PET-OMat-S (machine-learned potential) predicts that Zr3V (#63) has a cell volume of 335.2 Å³ and a number of formula units Z of 4.
SevenNet-l3i5 (machine-learned potential) gives ordered Hf0.5Zr0.5SiO4 (#119) a volume of the conventional unit cell of 267.7 Å³ and a number of atoms in the cell of 24.
PET-OMat-S (machine-learned potential) gives TaNbC2 (#166) a volume of the unit cell (hexagonal axes) of 136.0 Å³, a number of formula units Z of 3 and a volume per atom of 11.33 Å³.
r2SCAN gives TaNb3O8 (Pmmm) a cell volume V of 141.5 Å³ and a number of atoms in the cell of 12.
r2SCAN predicts that Ta9W12SnBi (#139) has a cell volume of 1635 Å³ and a number of atoms in the cell of 92.
HSE06 gives CaB2C2 (I4/mcm) a unit cell volume of 211.3 Å³ and a number of atoms in the cell of 20.
r2SCAN gives HfPdTe4 (P-3m1) a conventional cell volume of 178.8 Å³ and a number of formula units Z of 1.
WC predicts that HfTaF6 (#225) (remark: doubtful: a missing or small moment may come from starting with too little spin, or none) has a unit cell volume of 553.0 Å³, a number of formula units Z of 4 and a volume per atom of 17.28 Å³.
HSE06 predicts that ordered Sn0.125Si0.375Ge0.5C (#42) has a unit-cell volume of 746.9 Å³ and a number of atoms in the cell of 64.
r2SCAN predicts that Mg6V11TcO36 (#8) has a unit cell volume of 1211 Å³, a number of atoms in the cell of 108 and a volume per atom of 11.21 Å³.
vdW-DF predicts that HfZrAl (#194) has a volume of the unit cell (Z = 2) of 125.3 Å³ and a volume per atom of 20.89 Å³.
LDA gives TiPtCuAl (#216) a volume of the conventional unit cell (Z = 4) of 220.0 Å³.
PET-OMat-S (machine-learned potential) predicts that CdBeZn2S4 (#160) has a unit cell volume (hexagonal axes, 24 atoms) of 482.6 Å³.
r2SCAN predicts that NaLiTe (#62) has a cell volume of 294.0 Å³ and a number of atoms in the cell of 12.
r²SCAN+rVV10 gives InGa2Se2S (#1) a unit-cell volume (Z = 2) of 301.4 Å³ and a volume per atom of 25.12 Å³.
PBEsol gives Sr2CoPO6 (#225) a unit-cell volume of 418.1 Å³, a number of formula units Z of 4 and a volume per atom of 10.45 Å³.
PBE predicts that Ni2AsBr (P-6m2) has a conventional cell volume (4 atoms) of 67.12 Å³ and a volume per atom of 16.78 Å³.
vdW-DF2 predicts that Na2CuSnCl6 (#146) has a cell volume (hexagonal axes) of 768.0 Å³ and a number of atoms in the cell of 30.
GAM gives PbSnSTe (#10) a unit cell volume (8 atoms) of 259.6 Å³ and a volume per atom of 32.45 Å³.
PET-OMAD-S (machine-learned potential) gives SnGeSi4 (#20) a unit cell volume of 539.6 Å³, a number of atoms in the cell of 24 and a volume per atom of 22.48 Å³.
r2SCAN gives Ti2AgC (P63/mmc) a unit cell volume (8 atoms) of 112.9 Å³ and a volume per atom of 14.11 Å³.
r2SCAN predicts that Sr5La7Cu12O36 (#5) has a unit-cell volume (120 atoms) of 1352 Å³ and a volume per atom of 11.27 Å³.
PBE+U gives half-Heusler HfCoSb a unit-cell volume (Z = 4) of 223.1 Å³ and a volume per atom of 18.59 Å³.
PBE predicts that Co2FeGa (#221) has a cell volume V (Z = 4) of 188.0 Å³.
PET-OMat-S (machine-learned potential) predicts that Ag3Sb (Pmmn) has a volume of the conventional unit cell of 158.5 Å³ and a number of atoms in the cell of 8.
r²SCAN+rVV10 gives Bi2CdO2Se2 (#115) a unit-cell volume of 144.1 Å³, a number of atoms in the cell of 7 and a volume per atom of 20.59 Å³.
PET-OMat-S (machine-learned potential) predicts that CuAgCdGeS3Se (P1) has a cell volume V (8 atoms) of 181.5 Å³.
PBEsol predicts that ordered RbNaSe0.5Te0.5 (#99) has a conventional cell volume (6 atoms) of 200.0 Å³.
OFR2 predicts that Na2SeS (P63mc) has a conventional cell volume of 181.6 Å³ and a number of formula units Z of 2.
MACE-MPA-0 (machine-learned potential) gives Ba2OsBiO6 (#148) a cell volume V (hexagonal axes, Z = 3) of 476.3 Å³.
PBEsol gives Ti3RuPt2Si3 (#156) a conventional cell volume of 149.9 Å³ and a number of formula units Z of 1.
r²SCAN+D3(BJ) predicts that InSb3S6 (Cmc21) has a cell volume (Z = 4) of 1044 Å³.